With DFT (PBE), we obtain for La3Fe2Ta2O12 [P1] a highest magnetic moment on any atom of 3.56 μB, a spontaneous magnetization of 0.00 T, a magnitude of the spin polarisation of the Fermi-level density of states of 0.0 % and a magnetic energy difference ΔE = E_other − EFM (lowest-energy other order) of -9 meV per magnetic atom.

Calculations on RbHgBr₃ [R3̄c] with r2SCAN+rVV10 yield a calculated Eg of 0.19 eV.

Calculations on NiRu3Os2Ir2 [Cmmm] with DFT (PBE) yield a density of 16.97 g/cm3, a ΔE vs. competing phases of 109 meV per atom, a cohesion energy of 6.99 eV atom⁻¹ and an electronic density of states at the Fermi level N(EF) of 1.10 per eV per atom.

With DFT (PBEsol), we obtain for IrCuIn2 [P4/mmm] a DOS near EF (about ±0.2 eV) of 0.528 states/eV per atom, a ⟨vF⟩ of 4.397 10⁵ m/s, a polarization-averaged intraband plasma energy of 4.763 eV, an ab-plane unscreened plasma frequency of 4.813 eV, an intraband plasma frequency ωp (E ∥ c) of 4.662 eV and a directionally averaged resistivity–mean free path product of 12.65 10⁻¹⁶ Ω m².